DFT results

With r2SCAN+D3(BJ), we obtain for InGa3Te2S2 (P3m1) (+2.25% shear strain between [1-100] and [11-20]) a min. optical phonon freq. at Γ (imag. as negative) of 19.20 cm⁻¹.
Calculations on Zr₃TaC₂N₂ (#166) (+3% biaxial strain in the (0001) plane) with PET-OMat-S (machine-learned potential) yield a ΔE vs. the undeformed cell of 29.32 meV atom⁻¹ and a ⟨σ∥⟩ (tension positive) of 12.55 GPa.
With r2SCAN with spin–orbit coupling, we obtain for conduction-band electrons in TlAgSe (#62) (remark: The undoped crystal's own electrons and holes change the coefficient by 10 μV/K or more up to 10¹⁹ per cm³ at 900 K, and the second set's often at heavier doping and lower temperature too. Those values hang on the gap, and on giving electrons and holes the same relaxation time. r2SCAN usually makes a gap too narrow. HSE06 gives these bands a gap of 0.99 eV) a peak thermoelectric power factor per relaxation time at 300 K for a thermopower magnitude of 100 μV/K or more of 9.3 ×10¹⁰ W/(m K² s) and a peak thermoelectric power factor per relaxation time at 600 K for a thermopower magnitude of 100 μV/K or more of 34 ×10¹⁰ W/(m K² s).
Calculations on V4AuGaC2 (P-6m2) with r2SCAN yield a reflectivity (450 nm) of 50 %, a reflectivity (550 nm) of 54 %, a reflectivity (633 nm) of 59 % and a reflectivity (650 nm) of 58 %.
With r2SCAN+rVV10, we obtain for Ba₇B₄S₁₃ (001) (#15) (half a plane of S termination above S) an energy of filled surface states above the top of the valence band of 0.43 eV and a mean in-plane tensile surface stress of 0.2 N/m.
With r2SCAN, we obtain for Ti₄NiIr (#123) a mean ε2 over 800–2500 nm (interband only, no Drude term) of 39.
With r2SCAN, we obtain for Na₂AuH₅ (#107) an atomic volume of 12.4 A^3/atom.
Calculations on the (11-3) surface of RbCO2N4 (C2/c) with r2SCAN yield a specific surface energy of 0.12 J/m2.
With r2SCAN+rVV10 shifted to the HSE06 gap, we obtain for HfP₂S₈ (#118) a calculated onset energy in excess of the band gap Eg of 0.45 eV, a direct absorption onset at α = 10 μm⁻¹ of 3.63 eV, a linear absorption coefficient (direct transitions, 589 nm) of 0.00 per μm and an ideal solar cell efficiency for a 0.5 μm thick absorber with direct absorption only of 4.3 %.
Calculations on CaMgRhGe₂ (#119) with r2SCAN yield a distance between nearest germanium atoms of 2.50 angstrom, a Mg–Ge nearest-neighbor distance of 2.58 angstrom, a Rh–Ge nearest-neighbor distance of 2.58 angstrom and a Ca–Ge nearest-neighbor distance of 3.17 angstrom.
With HSE06+D3, we obtain for monosilane (SiH₄) (#15) (at 2 GPa) an onset energy of strong light absorption (abs. coeff. 10/μm) of 7.709 eV, a reflectance R at λ = 589 nm of 6.348 %, an index of refraction at 589 nm of 1.674, a k (589 nm) of 0.000, an index of refraction at 193 nm of 2.022 and a k (193 nm) of 0.000.
Calculations on Pd3Cu3Al2 (Pmmm) with r2SCAN yield an elastic modulus c11 of 234 GPa, an elastic modulus c12 of 135 GPa, an elastic modulus c13 of 150 GPa, an elastic modulus c22 of 232 GPa, an elastic modulus c23 of 144 GPa and an elastic modulus c33 of 203 GPa.
With r2SCAN+rVV10 and r2SCAN, we obtain for NaSrAs (#189) an effective LO phonon energy ħω_LO of 23 meV.
With r2SCAN, we obtain for CuAl on AlGaN₂(0001̄) a γ_int of 1.33 J/m2.
With r2SCAN on a learned potential's paths, we obtain for Al migration by the vacancy mechanism in TiAl3 (I4/mmm) (path: the easiest) a migration energy of 0.92 eV.
Calculations on LaRu₂B₂ (#139) with r2SCAN yield an atomic volume of 16.1 A^3/atom.
Calculations on CuFeBr₄ (#112) with r2SCAN+U+rVV10 yield a density of 4.38 g/cc.
With r2SCAN, we obtain for TaNb₆Au (#38) a density of states at the Fermi level with spin-orbit coupling of 0.79 per eV per atom.
Calculations on C₆H₆INO (#4) (at 1.5 GPa) with GAM (remark: doubtful: the cell may not be fully relaxed) yield a calculated lowest direct bandgap of 3.263 eV.
Calculations on Li4Ba2CaSi2N6 (C2/m) with an estimate of Ce³⁺'s light (r2SCAN+U ΔSCF and a learned potential's force constants, scaled to measurement) yield an estimated Ce³⁺ 5d→4f emission energy of 1.93 eV.
With r2SCAN, we obtain for Ba₈SrMg₂ (403̄) (#12) (Ba₂Mg termination above 2 Ba) an outward relaxation of surface Mg atoms relative to the slab center of -0.44 angstrom.
Calculations on p-type carriers in YBiTeO₆ (#163) with HSE06 with spin–orbit coupling yield an absolute Seebeck coefficient S(T = 600 K) at doping level N = 1e+18 cm⁻³ of 521 μV/K, an absolute Seebeck coefficient S(T = 600 K) at doping level N = 1e+19 cm⁻³ of 326 μV/K, an absolute Seebeck coefficient S(T = 600 K) at doping level N = 1e+20 cm⁻³ of 159 μV/K and an absolute Seebeck coefficient S(T = 600 K) at doping level N = 1e+21 cm⁻³ of 79 μV/K.
Calculations on Ta₂Ru₃Ga (#65) with r2SCAN yield an imaginary part of the dielectric constant due to interband transitions at 0.5 eV of 30, an imaginary part of the dielectric constant due to interband transitions at 0.75 eV of 20, an imaginary part of the dielectric constant due to interband transitions at 1 eV of 17, an imaginary part of the dielectric constant due to interband transitions at 1.25 eV of 17, an imaginary part of the dielectric constant due to interband transitions at 1.5 eV of 18 and an imaginary part of the dielectric constant due to interband transitions at 2 eV of 21.
Calculations on rock-salt rubidium chloride (#225) with r2SCAN+rVV10 yield a Rb root mean square displacement (1D RMSD) at 298 K of 0.163 angstrom and a Cl root mean square displacement (1D RMSD) at 298 K of 0.167 angstrom.
With r2SCAN+U shifted to the HSE06 gap, we obtain for CaFe₂(P₂O₇)₂ (#2) a direct absorption onset at α = 1 μm⁻¹ of 4.09 eV, a calculated onset energy in excess of the band gap Eg of 0.29 eV, a direct absorption onset at α = 10 μm⁻¹ of 4.16 eV, a linear absorption coefficient (direct transitions, 589 nm) of 0.00 per μm and an ideal solar cell efficiency for a 0.5 μm thick absorber with direct absorption only of 0.0 %.
Calculations on Sc₄RhCu₃ (#47) with r2SCAN yield a ħω_p of 4.91 eV, a root mean square (RMS) electron velocity on the Fermi surface of 4.78 ×10⁵ m/s, an interconnect figure of merit ρλ of 10.4 ×10⁻¹⁶ Ω m², a ħω_p,min of 4.85 eV, a maximum Drude plasma frequency of 4.99 eV and a ρλ along the most favorable axis of 10.2 ×10⁻¹⁶ Ω m².
Calculations on Ni3Fe2Co (Amm2) with PBEsol yield a ΔEf of -0.01 eV atom⁻¹.
Calculations on La₂MgSn (#123) with r2SCAN yield a hyperbolic spectral bandwidth Δ(ħω) of 0.00 eV and a mean ε2 over 800–2500 nm (interband only, no Drude term) of 33.
Calculations on CaGaAlS4 (Cmcm) with HSE06 yield a calculated lowest direct bandgap of 2.846 eV.
Calculations on Ca₂CoRu₃B₄ (#115) with r2SCAN yield a resistivity–mean free path product along the worst axis of 92.5 ×10⁻¹⁶ Ω m².
With r2SCAN, we obtain for CaPtIrO₆ (#163) an averaged Ca self-IFC of 99 N/m, an averaged Pt self-IFC of 662 N/m, an averaged Ir self-IFC of 713 N/m and an averaged O self-IFC of 231 N/m.
Calculations on Sc4CuZn2Ga (R-3m) with r2SCAN yield a shear modulus μ of 48.8 GPa, a Young's modulus E of 123 GPa, a transverse contraction ratio of 0.26, a density of 5.08 g/cc, a bulk modulus −V(∂P/∂V) of 86.4 GPa and a universal anisotropy index (5G_V/GR + KV/KR − 6) of 1.2.